Formula & Space group & Case & Method & Remark & Result \\
\hline
V3SbO9 & Cc & - & DFT (r2SCAN) & - & E_f -2.27 eV per atom \\
(NH4)2SrFe(CN)6·2H2O & #15 & conduction-band electrons & r²SCAN+SOC & The electrons are so heavy that they may hop rather than move in bands, which the calculation assumes & S at carrier concentration 1e+18 cm⁻³ and T = 300 K -692 uV/K; S at carrier concentration 1e+19 cm⁻³ and T = 300 K -494 uV/K; S at carrier concentration 1e+20 cm⁻³ and T = 300 K -296 uV/K; S at carrier concentration 1e+21 cm⁻³ and T = 300 K -102 uV/K \\
Cu1 Ga1 La1 Zn2 & #44 & - & DFT (r2SCAN) & - & DOS at EF 0.61 per eV per atom \\
amorphous C64Si36 (mass density 2.043 g cm⁻³) & - & - & r²SCAN+rVV10 & a learned potential made the glass & E 138.118 GPa; bond length (mean) 1.812 Å; formation energy 0.515 eV per atom; pressure (p) -3.107 GPa \\
Cu3 Ga16 Sc4 & #123 & - & DFT (r2SCAN) & - & real relative permittivity (n² − k²) at 633 nm -7.3; imaginary part of the relative permittivity at 633 nm 34 \\
ordered CaPtAs0.5P0.5 & #26 & - & DFT (r2SCAN) & - & DOS at EF 0.077 per eV per atom \\
ZnO (zinc oxide) & - & nearest-neighbor S_O–V_O pair & DFT (r2SCAN) & - & binding energy Eb (positive if bound) for (S_O-V_O)•• formed from S_O× + V_O•• 0.13 eV; binding energy Eb (positive if bound) for (S_O-V_O)× formed from S_O× + V_O× 0.10 eV \\
amorphous 61.5SiO2–28.6GeO2–5.5P2O5–4.4B2O3 (mol%) & - & - & DFT (r2SCAN) & a learned potential made the glass & static relative permittivity εr 4.629 \\
InP (indium phosphide) & - & nearest-neighbor Mg_In–P_In pair & hybrid DFT (HSE06) & - & binding energy Eb (positive if bound) for Fermi level at the valence band maximum 0.60 eV; binding energy Eb (positive if bound) for Fermi level in the middle of the gap 0.60 eV; binding energy Eb (positive if bound) for Fermi level at the conduction band minimum 0.16 eV; binding energy Eb (positive if bound) for neutral pair from neutral constituents 1.46 eV \\
O6 Ra1 Sn1 W1 & #7 & - & DFT (r2SCAN) & - & E_f -2.44 eV per atom \\
ordered CuTe0.5S0.5 & #29 & (1 1 1) surface & DFT (r2SCAN) & - & surface energy γ 0.30 J/m^2 \\
Na3CoMn3S8 & R-3m & - & DFT (r2SCAN) & - & nearest-neighbour bond length d(Co–S) 2.30 Å; nearest-neighbour bond length d(Mn–S) 2.42 Å; nearest-neighbour bond length d(Na–S) 2.82 Å \\
WB2 (tungsten diboride) & #166 & - & DFT (r2SCAN) & - & average Bader charge of W 1.07 e; average Bader charge of B -0.53 e \\
P1 Re1 Ru1 & #62 & - & DFT (r2SCAN) & - & magnetic moment per atom 0.00 μB per atom \\
S1 Sb2 Te2 & #166 & Sn_Sb center, in the growth regime where the defect forms most readily & r²SCAN+rVV10 with HSE06 band edges & - & formation energy in the 0 charge state with the Fermi level at the valence band maximum 0.39 eV; formation energy in the -1 charge state with the Fermi level at the valence band maximum 0.39 eV \\
BiCdO2I & P21/m & - & r²SCAN+rVV10 & - & average Bader charge of Bi 1.82 e; average Bader charge of Cd 1.21 e; average Bader charge of O -1.23 e; average Bader charge of I -0.56 e \\
I41md TaP(103) on P21/c La2SiO5(10-1) & - & - & r²SCAN+rVV10 & this method failed a lab check: work of separation & work of separation W_sep 0.93 J/m^2 \\
cubic Cu3TaS4 (100)/orthorhombic La3TaO7 (100) & - & - & r²SCAN+rVV10 & - & shortest nearest-neighbor distance across the interface 1.93 Å \\
LaPdPt2 & P4/mmm & - & DFT (r2SCAN) & - & bandwidth of hyperbolic dispersion 0.03 eV; ⟨ε2^inter⟩ (800–2500 nm) 3.8 \\
Mn2 S6 Zr1 & #164 & - & DFT (LDA) & - & magnetic moment per atom 0.65 μB per atom \\
Al5 Mg2 Y1 & #139 & - & DFT (r2SCAN) & - & stiffness coefficient c11 127 GPa; stiffness coefficient c12 33.1 GPa; stiffness coefficient c13 51.3 GPa; stiffness coefficient c33 94.8 GPa; stiffness coefficient c44 51.7 GPa; stiffness coefficient c66 59.3 GPa \\
Li1 Mn1 Na1 Sc1 Se4 & #10 & - & r²SCAN+rVV10 & doubtful: it includes the strain energy of another functional's geometry & formation energy referenced to the P2/m phases of Li2ScMnSe4 and Na2ScMnSe4 16.87 meV/atom \\
Ca3Mg2Cu2P4 & P-3m1 & interstitial C & r²SCAN, against HSE06's band edges & - & donor ionization energy 0.96 eV; acceptor energy level EA measured from the top of the valence band 0.27 eV \\
K3 O6 Sb2 Y1 & #164 & - & r²SCAN shifted to the HSE06 gap & - & optical absorption edge at 1 μm⁻¹ (direct transitions only) 4.32 eV; calculated blueshift of the absorption onset from the bandgap 0.45 eV; optical absorption edge at 10 μm⁻¹ (direct transitions only) 4.46 eV; coefficient of direct absorption for 589 nm light 0.00 per μm; ideal PCE at 0.5 μm absorber thickness (direct transitions only) 0.0 % \\
Cr1 Ga2 Pd9 & #123 & - & DFT (r2SCAN) & - & stiffness coefficient c11 210 GPa; stiffness coefficient c12 150 GPa; stiffness coefficient c13 158 GPa; stiffness coefficient c33 205 GPa; stiffness coefficient c44 79.2 GPa; stiffness coefficient c66 73.3 GPa \\
L12 MnNi3 & - & - & DFT (r2SCAN) & - & compression modulus 190 GPa \\
I-4m2 KGa3(112) on Fm-3m MgO(100) & - & - & r²SCAN+rVV10 with HSE06 band edges & - & valence band discontinuity ΔEv (positive if higher in KGa3) 3.39 eV; conduction band discontinuity ΔEc (positive if higher in KGa3) -2.78 eV \\
C14H16CuN2O6 & #14 & - & r²SCAN+rVV10 & - & nitrogen electric field gradient (Vzz) -5.98 ×10²¹ V/m²; EFG asymmetry parameter η at the N site 0.18; magnitude of e²qQ/h at the N site 2.95 MHz; highest N NQR frequency 2.35 MHz; copper electric field gradient (Vzz) -15.2 ×10²¹ V/m²; EFG asymmetry parameter η at the Cu site 0.09 \\
Ti2Pt2InSb & I-42d & - & PBEsol+DMFT & - & maximum long-time d-shell magnetic moment in the paramagnetic phase 0.063 μ_B; highest instantaneous on-site magnetic moment of the d electrons 1.600 μ_B \\
Ag2 Cs2 Te4 Ti1 & #21 & - & r²SCAN+rVV10 & - & electron density-of-states effective mass 0.85 mₑ; effective density of states for electrons at T = 300 K 2e+19 per cm³; energy of the next conduction band above the lowest one 0.32 eV; effective mass (holes) 0.74 mₑ; density of states effective mass of holes 1.1 mₑ; effective density of states for holes at T = 300 K 2.7e+19 per cm³ \\
N4 Ta1 Ti3 & #221 & 300 K & DFT (r2SCAN) & - & heat-carrier mean free path (median) 59 nm; v_median of heat-carrying phonons 3.8 km/s; median lifetime of heat-carrying phonons 21 ps \\
K2ReF6 & P-3m1 & - & r²SCAN shifted to the HSE06 gap & - & optical absorption edge at 1 μm⁻¹ (direct transitions only) 4.19 eV; calculated blueshift of the absorption onset from the bandgap 0.09 eV; optical absorption edge at 10 μm⁻¹ (direct transitions only) 8.10 eV; coefficient of direct absorption for 589 nm light 0.00 per μm; ideal PCE at 0.5 μm absorber thickness (direct transitions only) 0.0 % \\